PET-OMat-S (machine-learned potential) run on SiGe5P8 (Pm) finished: unit-cell volume = 325.5 Å³, number of formula units Z = 1, volume per atom = 23.25 Å³
r2SCAN run on PtRuCuAl (P42/mmc) (remark: doubtful) finished: unit-cell volume (Z = 2) = 106.4 Å³
r2SCAN run on Sc4Hf4C7 (P2/m) finished: unit cell volume (Z = 1) = 203.7 Å³
r2SCAN run on TiTaW2 (P4mm) finished: cell volume = 66.03 Å³, number of atoms in the cell = 4, volume per atom = 16.51 Å³
PET-MAD-S 1.6 (machine-learned potential) run on Ga5P4Sb (Imm2) finished: volume of the unit cell = 434.2 Å³, number of formula units Z = 2, volume per atom = 21.71 Å³
PBEsol run on W3MoSi8 (C2/m) finished: volume of the conventional unit cell = 320.6 Å³, number of formula units Z = 2
PBE run on PbTeO3 (P41) finished: volume of the unit cell (Z = 4) = 376.0 Å³, volume per atom = 18.80 Å³
r²SCAN+SOC run on Ag2CuGeS4 (I-4) finished: unit cell volume (16 atoms) = 331.8 Å³
r²SCAN+D3(BJ) run on BaAg2SiSe3S (Cm) finished: volume of the unit cell = 397.9 Å³, number of atoms in the cell = 16
WC run on BaSrTi2O6 (P4mm) finished: volume of the unit cell = 123.0 Å³, number of atoms in the cell = 10
r²SCAN-L run on Gd3AlC (Pm-3m) finished: unit cell volume = 119.4 Å³, number of formula units Z = 1
r²SCAN+rVV10 run on LaBe2B3O8 (P1) finished: cell volume (Z = 1) = 114.9 Å³, volume per atom = 8.210 Å³
r²SCAN+D3(BJ) run on N2S7 (P-1) finished: volume of the unit cell = 379.7 Å³, number of formula units Z = 2, volume per atom = 21.09 Å³
vdW-DF3-opt1 run on K2ZnZrS4 (P2/m) finished: unit-cell volume (8 atoms) = 176.9 Å³, volume per atom = 22.12 Å³
r2SCAN run on Mn2VGa (Fm-3m) finished: unit-cell volume = 221.6 Å³, number of atoms in the cell = 16
PET-OMat-S (machine-learned potential) run on Zn3In (I4/mmm) finished: unit cell volume (8 atoms) = 144.9 Å³, volume per atom = 18.11 Å³
r²SCAN+rVV10 run on SnO (Pca21) finished: unit cell volume = 152.1 Å³, number of atoms in the cell = 8
GFN1-xTB (tight binding) run on PbSi7 (Cmm2) finished: unit cell volume = 406.3 Å³, number of atoms in the cell = 16, volume per atom = 25.39 Å³
MACE-MPA-0 (machine-learned potential) run on SrIrNiZn (R3m) finished: unit cell volume (hexagonal axes) = 250.6 Å³, number of formula units Z = 3
r2SCAN run on Ta4Ru5 (I4/mmm) finished: unit cell volume (Z = 2) = 282.2 Å³, volume per atom = 15.68 Å³
PBEsol run on V3NbRu2 (P4/mmm) finished: cell volume V = 82.72 Å³, number of atoms in the cell = 6
PET-OMAD-S (machine-learned potential) run on Ti3Te (P63/mmc) finished: cell volume V = 136.7 Å³, number of formula units Z = 2
r2SCAN run on VNi5Rh2 (Pbam) finished: volume of the conventional unit cell = 186.9 Å³, number of atoms in the cell = 16, volume per atom = 11.68 Å³
r²SCAN+D3(BJ) run on Zn3SSeTe (Imm2) finished: conventional cell volume = 276.8 Å³, number of atoms in the cell = 12
HISS run on PbSn4SeTe4 (I4mm) finished: cell volume V = 640.0 Å³, number of formula units Z = 2
rev-vdW-DF2 run on AlBN2 (P-6m2) finished: unit cell volume = 45.67 Å³, number of atoms in the cell = 4, volume per atom = 11.42 Å³
SCAN run on GdIr3 (R-3m) finished: conventional cell volume (hexagonal axes) = 612.4 Å³, number of atoms in the cell = 36, volume per atom = 17.01 Å³
r2SCAN run on GaAl2BSb4 (R3m) finished: volume of the unit cell (hexagonal axes) = 636.5 Å³, number of atoms in the cell = 24
r2SCAN run on B2 CoAl (Pm-3m) finished: unit cell volume = 22.46 Å³, number of atoms in the cell = 2, volume per atom = 11.23 Å³
r2SCAN run on Na2MnF4 (P4122) finished: volume of the unit cell = 394.8 Å³, number of formula units Z = 4
PET-OMAD-S (machine-learned potential) run on Ru2Ag2AlAs (P4mm) finished: unit-cell volume = 97.66 Å³, number of atoms in the cell = 6
MS0 run on Zr4In3 (P6/mmm) finished: cell volume (7 atoms) = 153.6 Å³, volume per atom = 21.94 Å³